Simulation summary

triclinic NaMnB₂O₅ (space group P1)
functional: r2SCAN+U
volumetric mass density: 3.12 g/cc
formation energy with respect to competing phases: 29 meV atom⁻¹

orthorhombic NdGaSb₂ (space group C222₁)
functional: r2SCAN+rVV10
volumetric mass density: 7.16 g/cc
formation energy with respect to competing phases: 42 meV atom⁻¹
density of states at the Fermi level: 0.21 per eV per atom
lab value: NdGaSb2 (tetragonal, I41/amd): density = 7.209 g/cm³ (single crystal, calculated from X-ray cell)

cubic cesium tin tribromide
functional: DFT-r2SCAN
volumetric mass density: 4.13 g/cc
formation energy with respect to competing phases: -2 meV atom⁻¹
cohesion energy: 2.94 eV/atom

PdHg2 (space group I4/mmm)
functional: r2SCAN+rVV10
volumetric mass density: 14.77 g/cc
formation energy with respect to competing phases: 70 meV atom⁻¹
cohesion energy: 2.09 eV/atom
density of states at the Fermi level: 0.36 per eV per atom